DFT results

r2SCAN meta-GGA predicts that NaH$_{2}$AsO$_{4}$·H$_{2}$O (P2$_{1}$2$_{1}$2$_{1}$, orthorhombic) has a CBM effective mass of 0.53 m_e.
r2SCAN meta-GGA gives Y6Al3O (Cmc21) a logarithmic volume derivative of the magnetic moment of 1.80 and a bulk modulus of 58.1 GPa.
HSE06 with spin–orbit coupling gives positive charge carriers (holes) in ZnSnO$_{2}$ (C2/m, monoclinic) a maximum S²σ/τ at 300 K of 13 ×10¹⁰ W/(m K² s), a maximum S²σ/τ at 600 K of 18 ×10¹⁰ W/(m K² s) and a maximum S²σ/τ at 900 K of 29 ×10¹⁰ W/(m K² s).
r2SCAN meta-GGA gives La$_{2}$Pd$_{2}$Pt$_{6}$P (Amm2, orthorhombic) a plasma frequency of 3.26 eV, a r.m.s. Fermi speed of 4.16 ×10⁵ m/s, a resistivity–mean free path product (ρλ) of 20.8 ×10⁻¹⁶ Ω m², a minimum plasma frequency of 2.44 eV, a ħω_p (max) of 3.99 eV and a best-axis ρλ of 14.5 ×10⁻¹⁶ Ω m².
G₀W₀@r2SCAN predicts that Y$_{3}$AlN$_{2}$ (P6$_{3}$/mmc, hexagonal) has a G0W0 quasiparticle lifetime of electrons 2 eV above the Fermi level of 4.9 fs, an electron inelastic mean free path λ at 2 eV in the G0W0 approximation of 2.2 nm and an electron inelastic mean free path λ at 5 eV in the G0W0 approximation of 0.6 nm.
r2SCAN shifted to the HSE06 gap predicts that Sr3ZnRu2O9 (P21/c) has a computed excess of the optical onset over the energy gap of 0.11 eV, a direct absorption onset at α = 10 μm⁻¹ of 2.93 eV, a direct absorption coefficient at 589 nm of 0.00 per μm and a η$_{max}$ of an ideal 0.5 μm thick solar cell (direct transitions only) of 8.5 %.
r2SCAN+rVV10 predicts that KSr$_{2}$YI$_{8}$ (P2/m, monoclinic) has an E$_{hull}$ of 58 meV per atom, a crystal binding energy relative to isolated atoms of 3.48 eV/atom, a calculated density of 4.04 g/cc and a heat of formation with spin-orbit effects included of -1.729 eV/atom.
r2SCAN+U gives NaFeV$_{2}$O$_{7}$ (C2, monoclinic) an effective electron mass in the b direction of 4.3 m_e, an electron effective mass at 11° from [101] of 5.5 m_e and an electron effective mass at 12° from [10$\bar{1}$] of 15 m_e.
r2SCAN meta-GGA predicts that ZrRh$_{3}$Ga$_{2}$ (P$\bar{3}$m1, trigonal) has a maximum ρλ over the transport axes of 27.8 ×10⁻¹⁶ Ω m².
PET-OMAD-S (machine-learned potential) gives a two-dimensional (2D) nanosheet of ZnCl$_{2}$ a lowest optical phonon frequency at Γ (imaginary shown as negative) of 120.2 cm^-1.
r2SCAN+U gives Ba$_{3}$CeNp$_{2}$O$_{9}$ (P$\bar{3}$m1, trigonal) an enthalpy of formation of -3.4 eV/atom.
GGA-PBEsol predicts that TeO$_{2}$ (Ima2, orthorhombic) has a lowest optical phonon frequency at Γ (imaginary shown as negative) of 41.97 cm^-1, a mean phonon thermal conductivity κ$_{ph}$ at a temperature of 300 K of 1.192 W m-1 K-1 and a Tr(κ$_{L}$)/3 at 300 K with zero isotopic mass variance of 1.194 W m-1 K-1. Experiment gives TeO2 (paratellurite, P41212) a thermal conductivity of 3 W/(m K) (single crystal).